Calculations on C6H7NS in P-1 with r²SCAN+rVV10 yield a unit cell volume (60 atoms) of 591.0 Å³.
With r²SCAN, we obtain for rhombohedral Y$_2$Ni$_7$ a unit cell volume (hexagonal axes) of 745.7 Å³ and a number of formula units Z of 6.
With GGA-PBE, we obtain for Al$_5$Sb$_4$Bi in R3m a cell volume (hexagonal axes, 30 atoms) of 924.6 Å³.
With PET-OMat-S (machine-learned potential), we obtain for Co2MnIn in Fm-3m a conventional cell volume (16 atoms) of 212.7 Å³ and a volume per atom of 13.30 Å³.
Calculations on Cu$_2$ZnHfS$_4$ (copper zinc hafnium sulfide) in P$\bar{4}$2m with BLYP yield a conventional cell volume (Z = 1) of 171.3 Å³ and a volume per atom of 21.41 Å³.
With GGA-PBEsol, we obtain for CsK$_3$RbF$_5$ (cesium potassium rubidium fluoride) in Cm a unit cell volume (20 atoms) of 417.8 Å³.
With GGA-PBEsol, we obtain for La6Co2Pd in P-31m a conventional cell volume (9 atoms) of 271.8 Å³ and a volume per atom of 30.20 Å³.
Calculations on Zr$_3$Zn$_2$ intermetallic in P4$_2$/mnm with r²SCAN yield a unit cell volume of 392.0 Å³ and a number of atoms in the cell of 20.
With r²SCAN, we obtain for Fe$_2$Mn$_2$Al intermetallic in R$\bar{3}$m a conventional cell volume (hexagonal axes, 15 atoms) of 196.5 Å³ and a volume per atom of 13.10 Å³.
With vdW-DF-cx, we obtain for SrS in R3m a unit cell volume (hexagonal axes) of 324.5 Å³, a number of formula units Z of 6 and a volume per atom of 27.04 Å³.
Calculations on V4CrMo4 in C2/m with vdW-DF2 yield a unit cell volume (18 atoms) of 270.9 Å³.
Calculations on SrPt$_2$Ge$_2$ (strontium platinum germanide) in I4/mmm with r²SCAN yield a volume of the unit cell (10 atoms) of 200.9 Å³.
Calculations on Tl$_3$PmS$_3$ (thallium promethium sulfide) in P2$_1$/m with r²SCAN+rVV10 yield a unit cell volume (14 atoms) of 414.0 Å³.
With r²SCAN, we obtain for Mg$_2$CdZnSe$_4$ (magnesium cadmium zinc selenide) in P3m1 a volume of the unit cell (8 atoms) of 208.3 Å³.
With LDA, we obtain for MgGa2Te3Se in P1 a volume of the conventional unit cell (7 atoms) of 203.9 Å³.
Calculations on Ga4N3P in Amm2 with PET-OMat-S (machine-learned potential) yield a cell volume of 222.1 Å³ and a number of formula units Z of 2.
With r²SCAN+U, we obtain for Cs3Sr2UO6 in C2/m a unit cell volume (24 atoms) of 486.0 Å³.
With LDA, we obtain for CaPb$_3$ intermetallic in Pm$\bar{3}$m a unit-cell volume (Z = 1) of 111.4 Å³ and a volume per atom of 27.84 Å³.
With PET-OMat-S (machine-learned potential), we obtain for Cd$_2$MgZnS$_2$Se$_2$ in Fmm2 a volume of the conventional unit cell (32 atoms) of 818.6 Å³.
With GGA-PBEsol, we obtain for Ba$_2$Sc$_2$Ag$_2$S$_4$TeSe in Amm2 a unit cell volume (24 atoms) of 581.5 Å³.
Calculations on LiBaCl$_3$ (lithium barium chloride) in R$\bar{3}$c with PBE0 yield a volume of the conventional unit cell (hexagonal axes, Z = 6) of 720.0 Å³.
Calculations on Bi$_3$SbTe$_6$ in R3m with r²SCAN+rVV10 yield a conventional cell volume (hexagonal axes) of 1037 Å³ and a number of formula units Z of 3.
Calculations on inverse spinel NiAl$_2$O$_4$ in Imma with r²SCAN+U yield a unit cell volume (28 atoms) of 264.9 Å³.
Calculations on lautite (CuAsS) in Pnma with GGA-PBE yield a cell volume V of 238.9 Å³ and a number of formula units Z of 4.